Calculated properties

InAlP2 (P-4m2, tetragonal), Zn substituting for Al (Zn_{Al}); the study of a defect (r2SCAN, against HSE06's band edges); ΔEf of the defect at midgap under optimal growth conditions for its formation: -0.01 eV
In3GaP4 (P-43m, cubic), Mg substituting for In (Mg_{In}); the study of a defect (r2SCAN, against HSE06's band edges); ΔEf of the defect at midgap under optimal growth conditions for its formation: 0.47 eV
Cd2Sn2SbAs3 (C2), interstitial Ni; the study of a defect (r2SCAN+rVV10, against HSE06's band edges); ΔEf of the defect at midgap under optimal growth conditions for its formation: 1.70 eV; interstitial formation energy at mid-gap (elemental reference): 1.17 eV